Calculated properties

With DFT (r2SCAN), we obtain for Cs3 O12 S3 Yb1 [No. 9] a density of 3.97 g/cm³. Measurements on Cs3 O12 S3 Yb1 (rhombohedral, R3c) find a density of 4.05 g/cm³ (X-ray density).

Calculations on KNaNpO3 [P21/m] with r²SCAN+U yield a site moments (Np) of 2.47 μB.

With WC, we obtain for Ag1 Pt1 Zn2 [No. 225] a volume of 14.6 Å³ per atom.

Calculations on F3 Li4 [No. 123] with DFT (r2SCAN) yield a volume of 9.8 Å³ per atom.

With DFT (r2SCAN), we obtain for the (2 0 1̄) face of Co3 Ge4 [No. 12] (terminated by Ge over Ge and Co) a moment within spheres of topmost atoms (Co) of 1.30 μB.

With PET-OMat (a learned potential that was trained on PBE), at its own relaxed structure and not DFT's, we obtain for beta-LiAl [Fd-3m] a formation energy of -0.19 eV per atom. Experimentally, it has a formation enthalpy of -48.1 kJ/mol (298 K).

With DFT (r2SCAN), we obtain for Ag2 F8 Ru1 [No. 12] an electrons per atom (filled shells, Ag 4d) of 9.6, a band centre from the Fermi level (filled shells, Ag 4d) of -2.00 eV, an electrons per atom (filled shells, Ru 4d) of 5.2, a band centre from the Fermi level (filled shells, Ru 4d) of -5.49 eV, an electrons per atom (filled shells, F 2p) of 5.5 and a band centre from the Fermi level (filled shells, F 2p) of -4.34 eV.

With DFT (r2SCAN), we obtain for pyrostilpnite Ag₃SbS₃ an elastic constant (C44) of 11.9 GPa, an elastic constant (C55) of 14.2 GPa, an elastic constant (C66) of 10.0 GPa, an elastic constant (C15) of 0.3 GPa, an elastic constant (C25) of 0.9 GPa and an elastic constant (C35) of -1.0 GPa.

Calculations on BaTaNO2 [P4mm] with RPA@r²SCAN yield a formation energy of -2.56 eV per atom.

Calculations on NaCl-type LaP with hybrid DFT (HSE06) yield a calculated band gap of 0.13 eV.

With DFT (r2SCAN), we obtain for Ag1 Fe1 S2 [No. 82] a largest spin moment on one atom of 3.473 μB.

Calculations on MnRh3Al4 [Pmmm] with DFT (r2SCAN) yield a resistivity times mean free path along worst axis of 43.8 ×10⁻¹⁶ Ω m².

With r²SCAN+rVV10, we obtain for LuOAt [P4/nmm] an energy above hull of 0.0 meV/atom, a density of 9.35 g/cm³ and a formation energy with spin-orbit coupling of -2.736 eV/atom.

With r²SCAN+rVV10, we obtain for a film of orthorhombic CoB(110) on cubic TiC(100), lattice match 2 a work of separation of 3.56 J/m², a shortest distance across of 1.55 Å and a contact potential of 0.682 eV.

With DFT (r2SCAN), we obtain for Al7 Co1 Cu2 Ni3 Pt1 [No. 38] (remark: doubtful: it includes the strain energy of another functional's geometry) a formation energy of -0.60 eV per atom.

With DFT (r2SCAN), we obtain for the Ge_{Si}-Ti_{Si} complex in 4H-SiC [No. 186] a binding energy (positive if they attract) (Ge_Si(0) + Ti_Si(0) → Ge_Si–Ti_Si(0)) of -0.02 eV and a binding energy (positive if they attract) (Ge_Si(0) + Ti_Si(-1) → Ge_Si–Ti_Si(-1)) of -0.04 eV.

With DFT (r2SCAN), we obtain for Mg3 Pt4 Sn1 [No. 139] a calculated band gap with spin-orbit coupling of 0.00 eV.

With DFT (r2SCAN), we obtain for Hf3RhSi3 [Cmcm] an elastic constant (C44) of 105 GPa, an elastic constant (C55) of 140 GPa and an elastic constant (C66) of 109 GPa.

Calculations on electrons in Ge1 S4 Si1 [No. 82] with HSE06 with spin–orbit coupling yield a Seebeck coefficient at 300 K (doping 1e+18 per cm³) of -506 μV/K, a Seebeck coefficient at 300 K (doping 1e+19 per cm³) of -310 μV/K, a Seebeck coefficient at 300 K (doping 1e+20 per cm³) of -133 μV/K and a Seebeck coefficient at 300 K (doping 1e+21 per cm³) of -38 μV/K.

With hybrid DFT (HSE06), we obtain for BaMn₂CmO₆ [No. 123] a calculated gap of one spin of 3.55 eV.

With DFT (r2SCAN), we obtain for Al1 Cd4 In1 Mg12 Se18 Tl2 [No. 1] a formation energy of -1.16 eV per atom.

With rev-vdW-DF2, we obtain for Ge4 S7 Se1 Sn4 [No. 6] a volume of 23.1 Å³ per atom.

Calculations on Ag1 Al1 S2 [No. 33] with DFT (r2SCAN) yield a mean electron effective mass of 0.25 electron masses.

Calculations on Hf1 Nb5 [No. 65] with DFT (r2SCAN) yield a states at Fermi level with spin-orbit coupling of 1.50 per eV per atom and a cohesive energy with spin-orbit coupling of 6.26 eV/atom.